Calculated properties

Calculations on B2Li7 (P-6m2) with r2SCAN yield a density of 0.78 g/cm3, a cohesive energy of 2.68 eV atom⁻¹ and a total density of states (TDOS) at EF of 0.34 per eV per atom.

Calculations on barium tetrathiophosphate (Ba3P2S8) (P-3m1) with r2SCAN+rVV10 yield a density of 3.68 g/cm3, an energy above the convex hull of competing phases of -41 meV atom⁻¹ and a cohesive energy of 4.46 eV atom⁻¹.

With r2SCAN+rVV10, we obtain for Cl4I2K2Re (I4/m) a density of 4.00 g/cm3, an energy above the convex hull of competing phases of 17 meV atom⁻¹ and a cohesive energy of 3.34 eV atom⁻¹.

With r2SCAN, we obtain for Cd2HPdRh (P4/mmm) a density of 10.28 g/cm3, a cohesive energy of 3.02 eV atom⁻¹ and a total density of states (TDOS) at EF of 0.26 per eV per atom.

With r2SCAN+rVV10, we obtain for Cs2GeO7Ti2 (P-42_1m) a density of 3.99 g/cm3 and a cohesive energy of 5.61 eV atom⁻¹.

Calculations on B4ScV (Pmmm) with r2SCAN yield a density of 4.35 g/cm3, an energy above the convex hull of competing phases of 30 meV atom⁻¹, a cohesive energy of 6.43 eV atom⁻¹ and a total density of states (TDOS) at EF of 0.11 per eV per atom.

Calculations on AlB2O6Rh (R-3) with r2SCAN+rVV10 yield a density of 4.89 g/cm3, an energy above the convex hull of competing phases of 5 meV atom⁻¹ and a cohesive energy of 6.33 eV atom⁻¹.

Calculations on AuI4O12Rb (C2) with r2SCAN yield a density of 5.42 g/cm3 and a cohesive energy of 2.86 eV atom⁻¹.